Ti8Au2C3N3 (P-3m1, trigonal) / DFT (r2SCAN) / 2p orbital population per N atom (occupied states) 4.2 / nitrogen 2p band centre (filled states only, Fermi level at zero) -5.43 eV